- TiTaNb2 (space group No. 123): r2SCAN meta-GGA heat of formation 0.05 eV/atom
- C6H6N2O5 (space group No. 14), under 4 GPa: DFT-LDA computed lowest direct bandgap 2.430 eV
- KCl3 (potassium trichloride) (space group No. 2), Te-for-Cl substitution (4-fold site), substitution level 1/24: DFT-LDA net spin magnetisation per cell 1 μB, largest on-site spin moment 0.832 μB
- Rb2PaI5Cl (space group No. 107): HSE06 hybrid DFT computed E_gap 3.24 eV
- Sc (scandium) (space group No. 194): r2SCAN meta-GGA absorption cross section per unit volume of a small sphere in water from 400 to 700 nm 21 μm²/μm³, absorption cross section per unit volume of a small sphere in water from 700 to 1350 nm 6.1 μm²/μm³
- Na4SnS4 (sodium tetrathiostannate) (space group No. 114): r²SCAN with spin–orbit coupling energy separation of the spin-split valence bands 0.00 meV, conduction band spin-splitting energy 0.00 meV
- WNb5Al2 (space group No. 115): PET-OMat-S (machine-learned potential) heat of formation -0.16 eV/atom
- VZrCN (space group R3m), -0.5% uniaxial strain along [0001]: DFT (PBEsol) electronic density of states near the Fermi level (within about 0.2 eV) 0.441 states/eV per atom, Fermi-surface average of v_F 4.106 10⁵ m/s, E(ε) − E(0) 0.337 meV per atom, uniaxial stress (tension positive) -2.063 GPa